First-principles data

compound	symmetry	theory	result
rhombohedral Tl2UTe3O12	R-3m, rhombohedral	r²SCAN	energy above hull (E_hull) 33 meV/atom; cohesive energy per atom 4.31 eV/atom; density of states at the Fermi level 0.10 per eV per atom; unrenormalized Sommerfeld coefficient γ0 4.0 mJ/(mol K²); theoretical density 6.89 g/cm3; formation energy E_f calculated with spin–orbit coupling (SOC) -1.472 eV/atom
orthorhombic SrFePdAl5	Imm2, orthorhombic	r²SCAN	energy above hull (E_hull) 59 meV/atom; cohesive energy per atom 3.97 eV/atom; density of states at the Fermi level 0.34 per eV per atom; unrenormalized Sommerfeld coefficient γ0 6.48 mJ/(mol K²); theoretical density 4.29 g/cm3
CsAuS3	C2/c	r2SCAN+rVV10	vibrational entropy S_vib at T = 50 K 47.5 J/(mol K); vibrational entropy S_vib at T = 100 K 95.0 J/(mol K); vibrational entropy S_vib at T = 200 K 160.5 J/(mol K); vibrational entropy S_vib at T = 298 K 204.5 J/(mol K); vibrational entropy S_vib at T = 600 K 287.5 J/(mol K); vibrational entropy S_vib at T = 1000 K 350.5 J/(mol K)
hexagonal SrCu2Ge	P63/mmc, hexagonal	r²SCAN	energy above hull (E_hull) 66 meV/atom; cohesive energy per atom 3.66 eV/atom; density of states at the Fermi level 0.33 per eV per atom; unrenormalized Sommerfeld coefficient γ0 3.12 mJ/(mol K²); theoretical density 5.88 g/cm3
tetragonal VRh2Cu	P4/mmm, tetragonal	r²SCAN	energy above hull (E_hull) 51 meV/atom; cohesive energy per atom 5.14 eV/atom; density of states at the Fermi level 0.50 per eV per atom; unrenormalized Sommerfeld coefficient γ0 4.76 mJ/(mol K²); theoretical density 10.26 g/cm3
orthorhombic ScZr5Ru6	Cmmm, orthorhombic	r²SCAN	energy above hull (E_hull) 0.0 meV/atom; cohesive energy per atom 6.59 eV/atom; density of states at the Fermi level 0.23 per eV per atom; unrenormalized Sommerfeld coefficient γ0 6.6 mJ/(mol K²); theoretical density 8.93 g/cm3
Cr6C	C2/m	PET-OMat, harmonic, on a structure that the potential relaxed and DFT didn't	ω_upper/ω_lower of the lowest phonon gap (MLIP, 1 if none) 1.12; vibrational zero-point energy calculated with a machine learning force field 55.1 meV/atom; vibrational entropy at 298 K from a machine-learning potential 144.2 J/(mol K)
Ta2Ru5As	Pbam	r²SCAN	energy above hull (E_hull) 0.0 meV/atom; cohesive energy per atom 6.69 eV/atom; density of states at the Fermi level 0.34 per eV per atom; unrenormalized Sommerfeld coefficient γ0 6.40 mJ/(mol K²); theoretical density 13.45 g/cm3; formation energy E_f calculated with spin–orbit coupling (SOC) -0.408 eV/atom
tetragonal FeRu5Ga4	P4/mmm, tetragonal	r²SCAN	energy above hull (E_hull) 24 meV/atom; cohesive energy per atom 5.02 eV/atom; density of states at the Fermi level 0.85 per eV per atom; unrenormalized Sommerfeld coefficient γ0 20.1 mJ/(mol K²); theoretical density 10.44 g/cm3
Ag3Ni2O4	P63/mmc	r²SCAN	energy above hull (E_hull) 24 meV/atom; cohesive energy per atom 3.95 eV/atom; density of states at the Fermi level 0.43 per eV per atom; unrenormalized Sommerfeld coefficient γ0 9.00 mJ/(mol K²); theoretical density 8.03 g/cm3
hexagonal Mg3FeAl9Si5	P-62m, hexagonal	r²SCAN	vibrational entropy S_vib at T = 50 K 23 J/(mol K); vibrational entropy S_vib at T = 100 K 108 J/(mol K); vibrational entropy S_vib at T = 200 K 302 J/(mol K); vibrational entropy S_vib at T = 298 K 452 J/(mol K); vibrational entropy S_vib at T = 600 K 745 J/(mol K); vibrational entropy S_vib at T = 1000 K 970 J/(mol K)
tetragonal Pd12Cu3Zn	P4/mmm, tetragonal	r²SCAN	energy above hull (E_hull) 14 meV/atom; cohesive energy per atom 4.03 eV/atom; density of states at the Fermi level 0.98 per eV per atom; unrenormalized Sommerfeld coefficient γ0 37.1 mJ/(mol K²); theoretical density 11.19 g/cm3